First-principles data

GeSb<sub>2</sub>Se<sub>4</sub> in No. 166, valence-band holes; HSE06+SOC; maximum S²σ/τ at room temperature for abs(S) ≥ 100 μV/K 2.1 ×10¹⁰ W/(m K² s)
MgCdZn<sub>2</sub>Te<sub>4</sub> in No. 121, electrons as charge carriers; HSE06+SOC; maximum S²σ/τ at room temperature for abs(S) ≥ 100 μV/K 1.5 ×10¹⁰ W/(m K² s); maximum S²σ/τ at 600 K for abs(S) ≥ 100 μV/K 4.2 ×10¹⁰ W/(m K² s)
AgAlSnTe<sub>4</sub> in No. 82, electrons as charge carriers; HSE06+SOC; maximum S²σ/τ at room temperature for abs(S) ≥ 100 μV/K 2.5 ×10¹⁰ W/(m K² s); maximum S²σ/τ at 600 K for abs(S) ≥ 100 μV/K 7.2 ×10¹⁰ W/(m K² s); maximum S²σ/τ at 900 K for abs(S) ≥ 100 μV/K 22 ×10¹⁰ W/(m K² s)
ordered Sb<sub>2</sub>Se<sub>2.25</sub>S<sub>0.75</sub> in No. 2, electrons as charge carriers; r2SCAN+SOC (remark: The undoped crystal's own electrons and holes change the coefficient by 10 μV/K or more up to 10¹⁸ per cm³ at 900 K, and the second set's often at heavier doping and lower temperature too. Those values hang on the gap, and on giving electrons and holes the same relaxation time. r2SCAN usually makes a gap too narrow. In the DFT code and without spin-orbit coupling, HSE06 gives these bands a gap of 1.48 eV); peak thermoelectric power factor per relaxation time at room temperature 8.7 ×10¹⁰ W/(m K² s); peak thermoelectric power factor per relaxation time at 600 K 18 ×10¹⁰ W/(m K² s); peak thermoelectric power factor per relaxation time at 900 K 25 ×10¹⁰ W/(m K² s)
β-BiTaO<sub>4</sub>, electrons as charge carriers; HSE06+SOC; peak thermoelectric power factor per relaxation time at room temperature 11 ×10¹⁰ W/(m K² s); peak thermoelectric power factor per relaxation time at 600 K 16 ×10¹⁰ W/(m K² s); peak thermoelectric power factor per relaxation time at 900 K 17 ×10¹⁰ W/(m K² s)
Cu<sub>2</sub>CdSnTe<sub>3</sub>S in No. 8, valence-band holes; r2SCAN+SOC (remark: The undoped crystal's own electrons and holes change the coefficient by 10 μV/K or more up to 10¹⁸ per cm³ at 300 K, up to 10¹⁹ at 600 K and up to 10²⁰ at 900 K, and the second set's often at heavier doping and lower temperature too. Those values, of which some even have their sign reversed, hang on the gap, and on giving electrons and holes the same relaxation time. r2SCAN usually makes a gap too narrow. HSE06 gives these bands a gap of 0.62 eV); maximum S²σ/τ at room temperature for abs(S) ≥ 100 μV/K 5.2 ×10¹⁰ W/(m K² s); maximum S²σ/τ at 600 K for abs(S) ≥ 100 μV/K 24 ×10¹⁰ W/(m K² s)
Zn<sub>3</sub>In<sub>2</sub>Te<sub>6</sub> in No. 146, electrons as charge carriers; HSE06+SOC; peak thermoelectric power factor per relaxation time at room temperature 15 ×10¹⁰ W/(m K² s); peak thermoelectric power factor per relaxation time at 600 K 36 ×10¹⁰ W/(m K² s); peak thermoelectric power factor per relaxation time at 900 K 51 ×10¹⁰ W/(m K² s)
Mg4GeSi in P4/mmm, holes; HSE06+SOC; peak thermoelectric power factor per relaxation time at room temperature 18 ×10¹⁰ W/(m K² s); peak thermoelectric power factor per relaxation time at 600 K 51 ×10¹⁰ W/(m K² s); peak thermoelectric power factor per relaxation time at 900 K 91 ×10¹⁰ W/(m K² s)
Ba<sub>2</sub>Ta<sub>2</sub>O<sub>7</sub> in No. 74, electrons as charge carriers; r2SCAN+SOC; maximum S²σ/τ at room temperature for abs(S) ≥ 100 μV/K 3.5 ×10¹⁰ W/(m K² s)
AsSe<sub>2</sub> in No. 12, valence-band holes; HSE06+SOC; maximum S²σ/τ at 600 K for abs(S) ≥ 100 μV/K 26 ×10¹⁰ W/(m K² s)
SbSeS<sub>5</sub> in No. 1, valence-band holes; HSE06+SOC; peak thermoelectric power factor per relaxation time at room temperature 9.5 ×10¹⁰ W/(m K² s); peak thermoelectric power factor per relaxation time at 600 K 10 ×10¹⁰ W/(m K² s); peak thermoelectric power factor per relaxation time at 900 K 10 ×10¹⁰ W/(m K² s)
In<sub>2</sub>Te<sub>2</sub>S in No. 44, valence-band holes; HSE06+SOC; maximum S²σ/τ at room temperature for abs(S) ≥ 100 μV/K 4.0 ×10¹⁰ W/(m K² s); maximum S²σ/τ at 600 K for abs(S) ≥ 100 μV/K 26 ×10¹⁰ W/(m K² s)
zircon-type HoVO<sub>4</sub>, electrons as charge carriers; HSE; peak thermoelectric power factor per relaxation time at room temperature 4.3 ×10¹⁰ W/(m K² s); peak thermoelectric power factor per relaxation time at 600 K 12 ×10¹⁰ W/(m K² s); peak thermoelectric power factor per relaxation time at 900 K 20 ×10¹⁰ W/(m K² s)
TaRuAs in No. 216, valence-band holes; r2SCAN+SOC (remark: The undoped crystal's own electrons and holes change the coefficient by 10 μV/K or more up to 10¹⁹ per cm³ at 900 K, and the second set's often at heavier doping and lower temperature too. Those values hang on the gap, and on giving electrons and holes the same relaxation time. r2SCAN usually makes a gap too narrow. HSE06 gives these bands a gap of 1.32 eV); peak thermoelectric power factor per relaxation time at room temperature 23 ×10¹⁰ W/(m K² s); peak thermoelectric power factor per relaxation time at 600 K 70 ×10¹⁰ W/(m K² s); peak thermoelectric power factor per relaxation time at 900 K 120 ×10¹⁰ W/(m K² s)
Ga<sub>4</sub>As<sub>3</sub>N in No. 215, valence-band holes; r2SCAN+SOC (remark: The undoped crystal's own electrons and holes change the coefficient by 10 μV/K or more up to 10²¹ per cm³ at 300 K, up to 10²¹ at 600 K and up to 10²¹ at 900 K, and the second set's often at heavier doping and lower temperature too. Those values hang on the overlap, and on giving electrons and holes the same relaxation time. r2SCAN can close a real gap. HSE06 gives these bands no gap); peak thermoelectric power factor per relaxation time at room temperature 15 ×10¹⁰ W/(m K² s); peak thermoelectric power factor per relaxation time at 600 K 51 ×10¹⁰ W/(m K² s); peak thermoelectric power factor per relaxation time at 900 K 82 ×10¹⁰ W/(m K² s)
BaSr<sub>3</sub>Zr<sub>4</sub>O<sub>12</sub> in No. 6, electrons as charge carriers; HSE06+SOC; peak thermoelectric power factor per relaxation time at room temperature 12 ×10¹⁰ W/(m K² s); peak thermoelectric power factor per relaxation time at 600 K 40 ×10¹⁰ W/(m K² s); peak thermoelectric power factor per relaxation time at 900 K 72 ×10¹⁰ W/(m K² s)